Simulation summary

PbCuAgSiTe4 (I-4)
functional: PET-OMat-S (machine-learned potential)
lowest zone-center optical phonon frequency (negative if imaginary): 16.01 cm-1

AgPO3 (silver(I) metaphosphate) (C2/m)
functional: DFT (PBEsol)
lowest zone-center optical phonon frequency (negative if imaginary): 52.20 cm-1

Al3CuLa (I4mm)
functional: PET-OMat-S (machine-learned potential)
lowest zone-center optical phonon frequency (negative if imaginary): 99.82 cm-1

InTi5 (P-6m2), at 10 GPa
functional: MACE-MPA-0 (machine-learned potential)
lowest zone-center optical phonon frequency (negative if imaginary): 55.04 cm-1

chalcopyrite copper indium disulfide (I-42d), +1% biaxial strain in the (001) plane
functional: DFT (PBEsol)
lowest zone-center optical phonon frequency (negative if imaginary): 72.49 cm-1

V2Se5 (P2_1/m)
functional: rVV10
lowest zone-center optical phonon frequency (negative if imaginary): -68.58 cm-1

Pt2Mo-type Ni2V, -2.4% biaxial strain in the (001) plane
functional: MEAM (force field)
remark: doubtful: it relaxed to a cell whose proportions differ from the given one's by over 8%
lowest zone-center optical phonon frequency (negative if imaginary): 213.0 cm-1

LiAlS2 (R-3m)
functional: AM05
lowest zone-center optical phonon frequency (negative if imaginary): -151.7 cm-1
average high-frequency dielectric constant: 4.989
polarization-averaged long-wavelength refractive index: 2.234
refractive index difference ne − no: -0.330